## orthorhombic Be2Ge5N8 [No. 62]
DFT-HSE06 results
computed smallest direct gap: 3.95 eV
bandgap calculated with spin–orbit coupling (SOC): 3.95 eV

## Ag3BiF7 [Cm]
DFT-HSE06 results
computed smallest direct gap: 0.77 eV
bandgap calculated with spin–orbit coupling (SOC): 0.73 eV

## tetragonal CaCd2F6 [No. 136]
DFT-HSE06 results
computed smallest direct gap: 6.28 eV
bandgap calculated with spin–orbit coupling (SOC): 5.96 eV

## RbCuTe [P-6m2]
DFT-HSE06 results
computed smallest direct gap: 1.65 eV
bandgap calculated with spin–orbit coupling (SOC): 1.36 eV
computed Eg^dir (with SOC): 1.49 eV

## cubic Rb2GeF6 [No. 225]
DFT-r2SCAN results
computed smallest direct gap: 7.34 eV

## orthorhombic K2PdS2 [No. 71]
GW (G0W0 from r²SCAN) results
computed smallest direct gap: 3.02 eV
QP renormalization factor Z_VBM: 0.74
quasiparticle weight at the conduction band minimum: 0.76
bandgap calculated with spin–orbit coupling (SOC): 2.50 eV
computed Eg^dir (with SOC): 3.02 eV

## C14H17IO3 [P-1]
DFT-HSE06 results
computed smallest direct gap: 4.88 eV
bandgap calculated with spin–orbit coupling (SOC): 4.85 eV
computed Eg^dir (with SOC): 4.85 eV

## orthorhombic CaY2Se4 [No. 74]
DFT-HSE06 results
computed smallest direct gap: 1.87 eV
bandgap calculated with spin–orbit coupling (SOC): 1.77 eV

## monoclinic Rb2TbYS4 [No. 10]
DFT-HSE06 results
remark: 4f levels left out
computed smallest direct gap: 3.21 eV

## tetragonal LiMgAlF6 [No. 102]
DFT-r2SCAN results
computed smallest direct gap: 8.68 eV

## orthorhombic BaAl2S4 [No. 66]
r²SCAN+rVV10 results
computed smallest direct gap: 4.02 eV
experiment: BaAl2S4 (cubic, Pa-3): band gap = 4.1 eV

## Cs3SbO3 [P213]
DFT-HSE06 results
computed smallest direct gap: 4.29 eV
bandgap calculated with spin–orbit coupling (SOC): 4.24 eV
computed Eg^dir (with SOC): 4.26 eV

## orthorhombic In4SnTe7 [No. 31]
DFT-HSE06 results
computed smallest direct gap: 1.53 eV

## YTiO3 [Cc]
DFT-HSE06 results
computed smallest direct gap: 1.73 eV
experiment: YTiO3 (orthorhombic perovskite, Pnma): band gap = 1.0 eV (Mott gap)

## monoclinic Na2BiScS4 [No. 10]
DFT-HSE06 results
computed smallest direct gap: 2.87 eV
bandgap calculated with spin–orbit coupling (SOC): 2.22 eV
computed Eg^dir (with SOC): 2.31 eV

## Mg3CdS4 [P-43m]
DFT-HSE06 results
computed smallest direct gap: 3.77 eV
bandgap calculated with spin–orbit coupling (SOC): 3.75 eV

## hexagonal Rb5NaAs2 [No. 194]
DFT-HSE06 results
computed smallest direct gap: 0.59 eV
bandgap calculated with spin–orbit coupling (SOC): 0.41 eV

## triclinic C11H8BrN3O [No. 2]
DFT-HSE06 results
computed smallest direct gap: 3.42 eV
bandgap calculated with spin–orbit coupling (SOC): 3.39 eV

## triclinic C16H15BrN2O [No. 2]
DFT-HSE06 results
computed smallest direct gap: 3.66 eV
bandgap calculated with spin–orbit coupling (SOC): 3.62 eV

## monoclinic Ga2Te2IBr [No. 8]
DFT-HSE06 results
computed smallest direct gap: 1.90 eV
bandgap calculated with spin–orbit coupling (SOC): 1.39 eV
computed Eg^dir (with SOC): 1.73 eV

## orthorhombic In4Se3 [No. 58]
HSEsol results
computed smallest direct gap: 0.66 eV
experiment: band gap = 0.64 eV (orthorhombic, direct)

## Ag2AsPS4 [P1]
DFT-HSE06 results
computed smallest direct gap: 2.91 eV
bandgap calculated with spin–orbit coupling (SOC): 2.72 eV

## cubic Ba2InNbO6 [No. 225]
DFT-HSE06 results
computed smallest direct gap: 5.17 eV

## monoclinic TlAg2CaCl8 [No. 10]
r²SCAN+rVV10 results
computed smallest direct gap: 0.21 eV
bandgap calculated with spin–orbit coupling (SOC): 0.20 eV